compound, symmetry, case, functional, remark, result
zinc-blende CdSe, -, under biaxial strain of +2.4% in the (110) plane, PET-OMAD-S (machine-learned potential), -, E_strain 7.807 meV/atom; mean in-plane stress (negative in compression) 1.848 GPa
Rb2UPuS4, P2/m, -, HSE06, -, calculated direct band gap 0.64 eV
triclinic C16H8Br6IS12, "P-1, no. 2", -, r2SCAN+rVV10, -, reflectance at a wavelength of 450 nm 19 %; reflectance at a wavelength of 550 nm 17 %; reflectance at a wavelength of 633 nm 15 %; reflectance at a wavelength of 650 nm 14 %
half-Heusler VRuSb, "F-43m, no. 216", absolute temperature 300 K, r²SCAN, -, 50% thermal conductivity accumulation frequency 73 1/cm; 90% thermal conductivity accumulation frequency 159 1/cm
C13H9ClFNO, Cc, -, r2SCAN+rVV10 shifted to the HSE06 gap, -, index of refraction at 589 nm for light polarized 12° from the c-axis 1.74; real part of the refractive index for E ∥ b at 589 nm 1.79; refractive index at 589 nm for light polarized at 29° to a 1.93
hexagonal ZrNb2AlC2, "P63/mmc, no. 194", -, PBEsol, -, mean atomic volume 13.8 Å^3/atom
Ca2Pd2AgIn5, P4/mbm, -, r²SCAN, -, "absorption cross section per particle volume (C_abs/V) for a small sphere immersed in water, 400 to 700 nm 23 μm²/μm³; absorption cross section per particle volume (C_abs/V) for a small sphere immersed in water, 700 to 1350 nm 3.4 μm²/μm³"
non-crystalline (Ta2O5)0.757(Bi2O3)0.112(ZrO2)0.131, -, -, r2SCAN+rVV10, a learned potential made the glass, dens. 7.634 g/cm^3; modulus of elasticity 86.715 GPa; mean cation coordination number 5.817; average bond length 2.020 Å; ΔE_form -2.914 eV/atom